{"formula": "Be2MgTe3", "sg": "No. 9", "xc": "r²SCAN+rVV10", "unit cell volume (Z = 4) [Å³]": 617.3}
{"formula": "Sn2BAs", "sg": "Cmcm", "xc": "PBEsol", "unit cell volume (16 atoms) [Å³]": 316.4, "volume per atom [Å³]": 19.78}
{"formula": "GeZrCSn", "sg": "P3m1", "xc": "PBEsol", "unit cell volume (Z = 1) [Å³]": 77.94, "volume per atom [Å³]": 19.49}
{"formula": "ScIr3B", "sg": "Pm-3m", "xc": "revTPSS", "unit cell volume (5 atoms) [Å³]": 68.95}
{"formula": "Cr2AgNaF8", "sg": "No. 71", "xc": "PBEsol", "unit cell volume (Z = 2) [Å³]": 326.8}
{"formula": "Ni4Co3Fe3", "sg": "No. 99", "xc": "PBE", "unit cell volume (10 atoms) [Å³]": 111.4, "volume per atom [Å³]": 11.14}
{"formula": "Ag2NbAsO6", "sg": "R32", "xc": "r2SCAN", "unit cell volume (hexagonal axes) [Å³]": 434.6, "number of formula units Z": 3}
{"formula": "GaCr", "sg": "No. 227", "xc": "SevenNet-0 (machine-learned potential)", "unit cell volume [Å³]": 217.5, "number of atoms in the cell": 16, "volume per atom [Å³]": 13.59}
{"formula": "Ni3Sc2Ca", "sg": "No. 123", "xc": "r2SCAN", "unit cell volume [Å³]": 101.4, "number of atoms in the cell": 6}
{"formula": "SnPtSe4", "sg": "No. 10", "xc": "r²SCAN+rVV10", "unit cell volume [Å³]": 142.5, "number of formula units Z": 1, "volume per atom [Å³]": 23.75}
{"formula": "Os2La2I", "sg": "No. 194", "xc": "r2SCAN", "unit cell volume [Å³]": 292.3, "number of formula units Z": 2}
{"formula": "Rb3SbS3", "sg": "P213", "xc": "r²SCAN+rVV10", "unit cell volume (28 atoms) [Å³]": 932.4}
{"formula": "W3Ti2C3", "sg": "No. 12", "xc": "r2SCAN", "unit cell volume [Å³]": 187.2, "number of atoms in the cell": 16}
{"formula": "Lu12Y11MoO48", "sg": "No. 8", "xc": "r2SCAN", "unit cell volume [Å³]": 1793, "number of formula units Z": 2}
{"formula": "MgS", "sg": "R3m", "xc": "PBEsol", "unit cell volume (hexagonal axes) [Å³]": 406.1, "number of atoms in the cell": 18}
{"formula": "MnGe4Te5", "sg": "No. 79", "xc": "PBEsol", "remark": "not the ground state", "unit cell volume [Å³]": 503.5, "number of formula units Z": 2}
{"formula": "RhCoY2B4", "sg": "No. 26", "xc": "r2SCAN", "unit cell volume (16 atoms) [Å³]": 191.7}
{"formula": "LiScAuAl", "sg": "F-43m", "xc": "PBEsol", "unit cell volume [Å³]": 258.0, "number of formula units Z": 4, "volume per atom [Å³]": 16.13}
{"formula": "SnS2 (tin disulfide)", "sg": "No. 165", "xc": "r²SCAN+rVV10", "unit cell volume (42 atoms) [Å³]": 1023, "volume per atom [Å³]": 24.36}
{"formula": "PaFeF6", "sg": "No. 71", "xc": "r²SCAN+U", "unit cell volume (Z = 2) [Å³]": 310.9}
{"formula": "Ba4Ru3O10", "sg": "Cmce", "xc": "SCAN", "unit cell volume (68 atoms) [Å³]": 1000, "volume per atom [Å³]": 14.71}
{"formula": "Cd3La", "sg": "No. 194", "xc": "MACE-MPA-0 (machine-learned potential)", "unit cell volume (8 atoms) [Å³]": 216.6}
{"formula": "SbSeBr (antimony selenobromide)", "sg": "No. 160", "xc": "LDA", "unit cell volume (hexagonal axes, 9 atoms) [Å³]": 255.2}
{"formula": "ordered Sr0.5Ca0.5AlSiN3", "sg": "No. 1", "xc": "r2SCAN", "unit cell volume (12 atoms) [Å³]": 143.9, "volume per atom [Å³]": 11.99}
{"formula": "InAuO", "sg": "P-42m", "xc": "PBEsol", "unit cell volume (Z = 4) [Å³]": 235.9, "volume per atom [Å³]": 19.66}
{"formula": "Co3NbTi2", "sg": "No. 74", "xc": "r2SCAN", "unit cell volume [Å³]": 330.7, "number of atoms in the cell": 24}
{"formula": "Al2SbBi", "sg": "R3m", "xc": "r2SCAN", "unit cell volume (hexagonal axes, Z = 3) [Å³]": 368.9}
{"formula": "HfS3 (hafnium trisulfide)", "sg": "No. 11", "xc": "LDA", "unit cell volume (Z = 2) [Å³]": 153.5}
{"formula": "Pd2CaPAs", "sg": "No. 107", "xc": "r²SCAN+rVV10", "unit cell volume [Å³]": 176.3, "number of formula units Z": 2}
{"formula": "LuLiO2", "sg": "No. 166", "xc": "HSE06", "unit cell volume (hexagonal axes) [Å³]": 139.2, "number of formula units Z": 3}
{"formula": "Nb (niobium)", "sg": "No. 225", "xc": "PET-OMat-S (machine-learned potential)", "unit cell volume [Å³]": 75.79, "number of atoms in the cell": 4, "volume per atom [Å³]": 18.95}
{"formula": "Nb2Zr4HfN7", "sg": "No. 12", "xc": "PET-MAD-S 1.6 (machine-learned potential)", "unit cell volume (28 atoms) [Å³]": 328.3}